First-principles data

r²SCAN with spin–orbit coupling run on BaBiVO5 (P-1), electrons finished: Seebeck coefficient at 300 K and a carrier concentration of 1e+18 cm⁻³ = -679 μV/K, Seebeck coefficient at 300 K and a carrier concentration of 1e+19 cm⁻³ = -481 μV/K, Seebeck coefficient at 300 K and a carrier concentration of 1e+20 cm⁻³ = -286 μV/K, Seebeck coefficient at 300 K and a carrier concentration of 1e+21 cm⁻³ = -111 μV/K
HSE06 with spin–orbit coupling run on rhombohedral KBBF (KBe2(BO3)F2) (R32, No. 155), hole-type charge carriers finished: Seebeck coefficient at 600 K and a carrier concentration of 1e+18 cm⁻³ = 784 μV/K, Seebeck coefficient at 600 K and a carrier concentration of 1e+19 cm⁻³ = 585 μV/K, Seebeck coefficient at 600 K and a carrier concentration of 1e+20 cm⁻³ = 387 μV/K, Seebeck coefficient at 600 K and a carrier concentration of 1e+21 cm⁻³ = 190 μV/K
r²SCAN run on tetragonal Ca2Pt7InP3 (I-4m2, No. 119) finished: DOS at EF with SOC = 0.30 per eV per atom
r²SCAN run on BaMnAgP (P4/nmm) finished: absolute value of the nuclear quadrupole coupling constant of manganese = 13.0 MHz, highest nuclear quadrupole resonance frequency of manganese = 3.91 MHz, main component Vzz of the EFG tensor at Ag = 14.2 ×10²¹ V/m², EFG asymmetry parameter η at the Ag site = 0.00, main component Vzz of the EFG tensor at P = -0.44 ×10²¹ V/m², EFG asymmetry parameter η at the P site = 0.00
r²SCAN run on PtAu2Sn2Sb2 (C2/m) finished: ρλ figure of merit along the worst transport axis = 20.8 ×10⁻¹⁶ Ω m²
r²SCAN with HSE06 band edges run on GeSi3O8 (P3221), O vacancy, site 6c at 0.21 0.64 0.8 (remark: further charges may be stable) finished: (+2/0) CTL above the VBM = 2.88 eV, (+2/0) CTL below the CBM = 4.09 eV
PET-OMat-S (machine-learned potential) run on (11-20) rhombohedral InGa3AsSb3 surface (R3m, No. 160), 10.8-Å-thick slab finished: E_surf = 0.35 J/m²
r²SCAN run on monoclinic In7Sn5Bi (Cm, No. 8) finished: In 5s PDOS at EF (states/eV/In atom) = 0.11, In 5p PDOS at EF (states/eV/In atom) = 0.28, Sn 5s PDOS at EF (states/eV/Sn atom) = 0.071, Sn 5p PDOS at EF (states/eV/Sn atom) = 0.38, Bi 6s PDOS at EF (states/eV/Bi atom) = 0.035, Bi 6p PDOS at EF (states/eV/Bi atom) = 0.50
r²SCAN+U run on monoclinic CuV2(PO4)3 (C2, No. 5) finished: 3d orbital population per Cu atom (occupied states) = 9.5, centroid of the occupied Cu 3d PDOS (EF = 0) = -1.68 eV, 3d orbital population per V atom (occupied states) = 2.9, centroid of the occupied V 3d PDOS (EF = 0) = -4.03 eV, 3p orbital population per P atom (occupied states) = 1.0, centroid of the occupied P 3p PDOS (EF = 0) = -7.09 eV
HSE06+BSE run on orthorhombic BaMg2O3 (Immm, No. 71), pressure: 4 GPa finished: binding energy of the lowest zero-momentum exciton = 0.564 eV, n(589 nm) with excitonic effects = 2.013
r²SCAN-L run on rhombohedral In3Al5P6Bi2 (R3m, No. 160) finished: density of states within about 0.4 eV of the Fermi energy = 0.152 states/eV per atom
r²SCAN run on tetragonal CaTi4O9 (P4/n, No. 85) finished: highest lattice vibrational frequency = 1035 cm-1, frequency of the highest longitudinal optical (LO) mode at the Γ point = 1035 cm-1, ⟨ωph⟩ = 397 cm-1, Debye temperature from the mean lattice vibrational frequency = 761 K, widest phononic band gap = 150 cm-1, energy of zero-point lattice vibrations = 73.8 meV/atom